[r²SCAN+rVV10] InAsSe (Pnma, #62): volume of the conventional unit cell = 321.2 Å³, number of formula units Z = 4, volume per atom = 26.77 Å³
[DFT (r2SCAN)] GaAuHf4N2 (P-6m2, #187): volume of the conventional unit cell (8 atoms) = 125.0 Å³, volume per atom = 15.63 Å³
[DFT-PBE] CuLi2Ge (F-43m, #216): volume of the conventional unit cell (Z = 4) = 212.5 Å³
[r²SCAN+rVV10] In2Y4Se7 (C2/m, #12): volume of the conventional unit cell (156 atoms) = 4399 Å³, volume per atom = 28.20 Å³